First-principles data

DFT-r2SCAN gives MoNTi in I41md (uniaxial [110] strain of +1%) a density of states within about 0.2 eV of the Fermi energy of 0.691 states/eV per atom, an elastic strain energy of 1.073 meV/atom and a uniaxial tensile stress (negative in compression) of 2.944 GPa. DFT-r2SCAN predicts that InRh3Zr2 in P-3m1 has an absorption cross section per particle volume (C_abs/V) for a small sphere immersed in water, 400 to 700 nm of 10 μm²/μm³ and an absorption cross section per particle volume (C_abs/V) for a small sphere immersed in water, 700 to 1350 nm of 8.2 μm²/μm³.